Computed values

Formula & Space group & System & Theory & Remark & Result \\
\hline
MoMnTi & Imma & - & PBEsol & - & lowest optical phonon at the zone centre (negative if imaginary) 129.0 cm⁻¹ \\
NbInF$_{6}$ & R$\bar{3}$m & - & r²SCAN & - & electrons per atom (filled shells, In 5s) 1.9; band centre from the valence band top (filled shells, In 5s) -0.62 eV; electrons per atom (filled shells, In 5p) 0.3; band centre from the valence band top (filled shells, In 5p) -4.72 eV; electrons per atom (filled shells, Nb 4d) 2.2; band centre from the valence band top (filled shells, Nb 4d) -5.70 eV \\
ThCoSb & F-43m & - & r2SCAN shifted to the HSE06 gap+SOC & - & direct absorption at 589 nm 55 per μm; efficiency of an ideal solar cell 0.5 μm thick by direct absorption 17.8 % \\
Cs2VCl4 & I4/mmm & - & r2SCAN+U+rVV10 shifted to the HSE06 gap & - & refractive index at long wavelengths 1.70; electronic permittivity 2.89; refractive index at 589 nm 1.72; birefringence at long wavelengths 0.005; birefringence at 589 nm 0.005; Abbe number 45 \\
ScNaTe2 & P-3m1 & - & PBEsol & - & formation energy -1.18 eV per atom \\
TaLaN$_{3}$ & C2/m & - & r²SCAN & - & magnetic moment 0.00 μB per atom \\
CuPt-ordered Ga2AsP & R3m & interstitial P & HSE06 & - & transition level above valence band (+1/0) 0.78 eV; transition level below conduction band (+1/0) 1.07 eV; transition level above valence band (0/-1) 1.09 eV; transition level below conduction band (0/-1) 0.77 eV \\
Rh$_{2}$SrO$_{4}$ & Pnma & - & r²SCAN & - & density 7.38 g/cm³; cohesive energy 5.04 eV/atom \\
Si–amorphous Ta$_{0.8}$Hf$_{0.2}$O$_{2.4}$ interface & - & - & r²SCAN & a learned potential made the glass; this method failed its lab check & insulator density 7.209 g/cm³; insulator's optical permittivity 3.856 \\
TbSb & Fm$\bar{3}$m & - & r2SCAN+SOC & The undoped crystal's own electrons and holes change the coefficient by 10 μV/K or more up to 10²¹ per cm³ at 300 K, up to 10²¹ at 600 K and up to 10²¹ at 900 K, and the second set's often at heavier doping and lower temperature too. Those values, of which some even have their sign reversed, hang on the overlap, and on giving electrons and holes the same relaxation time. r2SCAN can close a real gap. In the DFT code and without spin-orbit coupling, HSE06 gives these bands no gap & undoped Seebeck coefficient (300 K) -7 μV/K; undoped Seebeck coefficient (600 K) -13 μV/K; undoped Seebeck coefficient (900 K) -18 μV/K \\
Nb$_{8}$TiHf & Cmmm & - & r2SCAN+SOC & - & volume 18.3 Å³ per atom \\
TaNbGe2As2 & P4mm & - & r²SCAN & - & electrons per atom (filled shells, Ge 4p) 2.7; electrons per atom (filled shells, As 4s) 1.6; band centre from the Fermi level (filled shells, As 4s) -11.54 eV; electrons per atom (filled shells, As 4p) 3.5; band centre from the Fermi level (filled shells, As 4p) -3.78 eV \\